First-principles data

1. P4/mmm FePt(001) on P-4m2 CdZnTe2(001) [zincblende (100)]: r²SCAN+rVV10 (remark: this method failed a lab check: work of separation) W_sep 1.68 J m-2